C12H12ClFN2O3 (P-1) by r2SCAN + spin-orbit coupling → spin splitting of the valence band 0.00 meV, VB spin-splitting coefficient α 0.00 eV Å, spin splitting of the conduction band 0.00 meV, conduction-band spin-splitting coefficient α 0.00 eV Å
B19 TiPt (Pmma) by r2SCAN → magnitude of the Ti spin magnetic moment with spin-orbit coupling 0.31 Bohr magnetons
FeCo7Rh2 (P-1) by r2SCAN → Fermi-level density of states 0.72 per eV per atom
TaNi3S4 (P-43m) by r2SCAN → imaginary part of the interband dielectric function at 0.5 eV 20, imaginary part of the interband dielectric function at 0.75 eV 17, imaginary part of the interband dielectric function at 1 eV 14, imaginary part of the interband dielectric function at 1.25 eV 4.9, imaginary part of the interband dielectric function at 1.5 eV 5.5, imaginary part of the interband dielectric function at 2 eV 2.7